r²SCAN+rVV10 gives Hg₅SSe₄ [#160] a rate of change of the top mode's frequency with pressure of 6.5 cm-1/GPa, a Grüneisen constant of the highest-frequency vibration of 1.42, a lowest mode Grüneisen parameter γ_i, excluding modes below 50 cm-1 of 0.8 and a B of 55 GPa. r2SCAN meta-GGA predicts that Hf₂Zn [#139] has a rate of change of the top mode's frequency with pressure of 2.6 cm-1/GPa, a Grüneisen constant of the highest-frequency vibration of 1.90, a lowest mode Grüneisen parameter γ_i, excluding modes below 50 cm-1 of 0.9 and a B of 118 GPa.